Computed values

- Al2AsP (P-1, #2): r2SCAN volume of the conventional unit cell 136.1 Å³, number of formula units Z 2
- double perovskite GdMgNaO6W: r2SCAN+U conventional cell volume 231.6 Å³, number of atoms in the cell 20